Computed values

amorphous Hf0.9Al0.1O1.67N0.19 on GaN; r²SCAN (remark: a learned potential made the glass); density of the insulating layer 8.524 g cm⁻³; relative permittivity of the insulating film at optical frequencies 4.188
Sr$_{0.6}$Mg$_{0.4}$O deposited on 4H-SiC; r²SCAN (remark: a learned potential made the glass); density of the insulating layer 3.872 g cm⁻³; relative permittivity of the insulating film at optical frequencies 3.162